r²SCAN predicts that FeCo₂Zn (space group P4/mmm, tetragonal) has a unit-cell volume (Z = 1) of 46.28 Å³ and a volume per atom of 11.57 Å³. PBEsol predicts that ScPt₅As (space group P4/mmm, tetragonal) has a unit cell volume of 111.5 Å³, a number of formula units Z of 1 and a volume per atom of 15.93 Å³. PBE+D3(BJ) gives Bi₄AsTe₄Cl (space group C2/m, monoclinic) a cell volume (Z = 2) of 625.9 Å³. HSE06 predicts that Sc3CdGa2 (space group P4/mmm) has a conventional cell volume (Z = 1) of 118.7 Å³.